r2SCAN+U+rVV10 predicts that copper(II) perrhenate in P1̄, no. 2 has a unit-cell volume (Z = 1) of 159.5 Å³ and a volume per atom of 14.50 Å³.

DFT-r2SCAN predicts that La2Rh3Ir2B4 in Fmmm has a unit-cell volume of 632.7 Å³, a number of atoms in the cell of 44 and a volume per atom of 14.38 Å³.